DFT results

PtCu2Au6 (space group C2/m) was studied in r²SCAN, where its formation energy per atom equals -0.01 eV atom⁻¹. Within r²SCAN+rVV10, C4H4BrN2NaO3 (space group C2/c, No. 15) is found to have an energy above the ground-state hull of 88 meV per atom, a cohesive energy (E_coh) of 4.83 eV atom⁻¹ and a crystal density of 2.27 g/cm³. Within r²SCAN+rVV10, calcium chloride (space group Pbcn, No. 60) is found to have a CBM effective mass of 1.00 m₀. Ba2YNbO6 (space group Fm-3m) was studied in LDA (remark: doubtful), where its directionally averaged hole effective mass (harmonic mean) equals 1.378 m₀. BaSb2B2O7 (space group R32, No. 155) was studied in r²SCAN, where its formation energy per atom equals -2.27 eV atom⁻¹. Zr3BiF15 (space group P-1, No. 2) was studied in r²SCAN shifted to the HSE06 gap, where its real part of the refractive index at 589 nm with the electric field 40° off the b axis equals 1.62, its 589 nm refractive index along an indicatrix axis inclined at 20° to a equals 1.63 and its real part of the refractive index at 589 nm with the electric field 58° off the b axis equals 1.64. Within r²SCAN+rVV10, Rb2BeSiSe4 (space group Fddd) is found to have an energy above the ground-state hull of 12 meV per atom, a cohesive energy (E_coh) of 3.73 eV atom⁻¹ and a crystal density of 3.77 g/cm³. Within r²SCAN, GaOsSc2 (space group P4/mmm, No. 123) is found to have an optical reflectivity R at 450 nm of 50 %, an optical reflectivity R at 550 nm of 55 %, an optical reflectivity R at 633 nm of 57 % and an optical reflectivity R at 650 nm of 57 %. Within r²SCAN, the Al4Ir3Mn (112) surface (space group Pmmm, No. 47) is found to have a surface energy γ of 1.74 J/m^2. Within r²SCAN, IrNiScSi3 (space group I4/mmm, No. 139) is found to have an interband part of Im ε(ω) at a photon energy of 0.5 eV of 53, an interband part of Im ε(ω) at a photon energy of 0.75 eV of 38, an interband part of Im ε(ω) at a photon energy of 1 eV of 29, an interband part of Im ε(ω) at a photon energy of 1.25 eV of 18, an interband part of Im ε(ω) at a photon energy of 1.5 eV of 18 and an interband part of Im ε(ω) at a photon energy of 2 eV of 16. Within r²SCAN, NaZn(CO3)(OH) (space group Pc, No. 7) (remark: signs depend on the cell's orientation) is found to have a piezoelectric tensor component e31 of -0.05 C/m2, a piezoelectric tensor component e32 of -0.40 C/m2, a piezoelectric tensor component e33 of 0.51 C/m2 and a piezoelectric tensor component e35 of -0.17 C/m2. Within r²SCAN, AgCuLa2As2O2 (space group P-4m2, No. 115) is found to have a width of the photon-energy range with hyperbolic dispersion of 0.66 eV and a mean imaginary part of the interband dielectric function from 800 to 2500 nm of 5.7.